Computed values

r2SCAN gives FeNbB (P-62m) a maximum local magnetic moment of 1.82 μ_B, a magnetization of 0.13 T, a magnitude of the spin polarisation P at the Fermi energy of 28 % and a ferromagnetic stabilization energy relative to the lowest competing magnetic order of -128 meV per magnetic atom. Experiment gives Fe2O3 (α, corundum, R-3c) an ordered moment of 5 μB (for Fe, approximate, neutron diffraction). Experiment gives Fe2O3 (γ) a saturation magnetisation of 0.52 T (298 K). HSE06 predicts that Fe₂O₃ (I2₁2₁2₁) has a maximum local magnetic moment of 4.00 μ_B, a magnetization of 0.54 T and a ferromagnetic stabilization energy relative to the lowest competing magnetic order of -266 meV per magnetic atom. r2SCAN gives Ti₅Ge₃ (I4/mcm) a maximum local magnetic moment of 0.35 μ_B, a magnetization of 0.00 T, a magnitude of the spin polarisation P at the Fermi energy of 0.00 % and a ferromagnetic stabilization energy relative to the lowest competing magnetic order of -13 meV per magnetic atom. r2SCAN gives Co₈Fe (I4/mmm) a maximum local magnetic moment of 2.95 μ_B, a magnetization of 2.07 T, a magnitude of the spin polarisation P at the Fermi energy of 60 % and a ferromagnetic stabilization energy relative to the lowest competing magnetic order of 175.4 meV per magnetic atom. r2SCAN predicts that Bi₃RhCa₃ (P-3m1) has a maximum local magnetic moment of 0.51 μ_B and a magnitude of the spin polarisation P at the Fermi energy of 39 %. r2SCAN+U+rVV10 predicts that CoSbO3 (P4/nmm) has a maximum local magnetic moment of 2.85 μ_B and a magnetization of 0.00 T. r2SCAN gives Fe₂MnV₄ (Cmmm) a maximum local magnetic moment of 2.56 μ_B, a magnetization of 0.19 T and a magnitude of the spin polarisation P at the Fermi energy of 13 %. r2SCAN predicts that VO (Pmmn) has a maximum local magnetic moment of 2.05 μ_B, a magnetization of 0.00 T and a ferromagnetic stabilization energy relative to the lowest competing magnetic order of -451 meV per magnetic atom. r2SCAN+U predicts that LiFeSb2O7 (C2221) has a maximum local magnetic moment of 3.99 μ_B, a magnetization of 0.00 T and a ferromagnetic stabilization energy relative to the lowest competing magnetic order of -82 meV per magnetic atom. r2SCAN predicts that CsCl-type RuYb has a maximum local magnetic moment of 0.64 μ_B, a magnetization of 0.00 T, a magnitude of the spin polarisation P at the Fermi energy of 0.00 % and a ferromagnetic stabilization energy relative to the lowest competing magnetic order of -11 meV per magnetic atom. r2SCAN predicts that La3ScGe3 (Cmce) (remark: the magnetic order is undecided) has a maximum local magnetic moment of 0.21 μ_B, a magnetization of 0.04 T, a magnitude of the spin polarisation P at the Fermi energy of 6 % and a ferromagnetic stabilization energy relative to the lowest competing magnetic order of 0.0 meV per magnetic atom. r2SCAN+rVV10 gives CoMn₃Sb₅ (P3m1) (remark: the magnetic order is undecided) a maximum local magnetic moment of 3.86 μ_B, a magnetization of 0.72 T, a magnitude of the spin polarisation P at the Fermi energy of 21 % and a ferromagnetic stabilization energy relative to the lowest competing magnetic order of 0.0 meV per magnetic atom. r2SCAN+U gives Fe₅LaCa₂Ba₂O₁₃ (Ima2) a maximum local magnetic moment of 3.87 μ_B, a magnetization of 0.00 T and a ferromagnetic stabilization energy relative to the lowest competing magnetic order of -237 meV per magnetic atom. HSE06 predicts that Mn₂Ba₃As₂Te₂ (R-3m) has a maximum local magnetic moment of 4.39 μ_B, a magnetization of 0.00 T and a ferromagnetic stabilization energy relative to the lowest competing magnetic order of -140 meV per magnetic atom. r2SCAN gives NdCo9Ga4 (I4/mcm) (remark: 4f moments left out; the magnetic order is undecided) a maximum local magnetic moment of 1.93 μ_B, a magnetization of 0.86 T, a magnitude of the spin polarisation P at the Fermi energy of 39 % and a ferromagnetic stabilization energy relative to the lowest competing magnetic order of 2 meV per magnetic atom. r2SCAN predicts that La12Mn3Al4Se28 (P1) (remark: the magnetic order is undecided) has a maximum local magnetic moment of 4.30 μ_B, a magnetization of 0.03 T and a ferromagnetic stabilization energy relative to the lowest competing magnetic order of -12 meV per magnetic atom. r2SCAN+U predicts that LiCa2Cu4FeO8 (P-4m2) has a maximum local magnetic moment of 2.70 μ_B, a magnetization of 0.00 T and a ferromagnetic stabilization energy relative to the lowest competing magnetic order of -32 meV per magnetic atom. r2SCAN+rVV10 gives CoAg₄S₃ (I4/mmm) a maximum local magnetic moment of 1.24 μ_B, a magnetization of 0.00 T, a magnitude of the spin polarisation P at the Fermi energy of 0.00 % and a ferromagnetic stabilization energy relative to the lowest competing magnetic order of -8 meV per magnetic atom. r2SCAN+U predicts that TiV2O6 (Cm) has a maximum local magnetic moment of 0.78 μ_B, a magnetization of 0.00 T and a ferromagnetic stabilization energy relative to the lowest competing magnetic order of -1 meV per magnetic atom. In experiments on Mn2SiO4 (orthorhombic, Pnma), the ordered moment is 5 μB (for Mn, 4.2 K). r2SCAN+U predicts that Mn₂SiO₄ (I-42d) has a maximum local magnetic moment of 4.09 μ_B, a magnetization of 0.00 T and a ferromagnetic stabilization energy relative to the lowest competing magnetic order of -48 meV per magnetic atom. r2SCAN gives Nb₄Ag₃O₁₂ (R3) a maximum local magnetic moment of 0.18 μ_B, a magnetization of 0.05 T and a ferromagnetic stabilization energy relative to the lowest competing magnetic order of 4 meV per magnetic atom. r2SCAN predicts that Rh₁₆Sr₅O₃₂ (Cm) (remark: the magnetic order is undecided) has a maximum local magnetic moment of 0.24 μ_B, a magnetization of 0.00 T, a magnitude of the spin polarisation P at the Fermi energy of 4 % and a ferromagnetic stabilization energy relative to the lowest competing magnetic order of 0.0 meV per magnetic atom. r2SCAN gives FeK₂Te₂ (Ibam) a maximum local magnetic moment of 3.38 μ_B, a magnetization of 0.00 T and a ferromagnetic stabilization energy relative to the lowest competing magnetic order of -3.5 meV per magnetic atom. r2SCAN+U gives MnNi₂GeO₆ (P1) (remark: the magnetic order is undecided) a maximum local magnetic moment of 3.36 μ_B, a magnetization of 0.79 T and a ferromagnetic stabilization energy relative to the lowest competing magnetic order of 0.2 meV per magnetic atom.